Computed values

When La on Zr's site next to Ti on Hf's site in HfZrO4 (space group Pc) (an ordered alloy) is calculated with HSE06 hybrid DFT (remark: shallow levels aren't counted), the lowest stable charge state is -3 e.
When cubic cesium hexabromostannate is calculated with HSE06 hybrid DFT, the theoretical E_gap is 2.7 eV.